Pt3Al [Pm-3m], (111) surface by r2SCAN (remark: on (111), O next to Al and Pt, H to Pt) → energy of H2O's fragments side by side in r2SCAN -0.58 eV